First-principles data

crystal	symmetry	functional	remark	formation energy [eV per atom]	experiment
CaMgAuIn	Cmc2₁, orthorhombic	HSE	doubtful: it includes the strain energy of another functional's geometry	-0.58	-
lithium hafnate (Li₂HfO₃)	Cmmm, orthorhombic	GGA-PBEsol	doubtful: two programs disagree under PBEsol	-2.83	Li2HfO3 (monoclinic, C2/c): formation enthalpy -1774 kJ/mol, or -3.0644 eV/atom (298 K)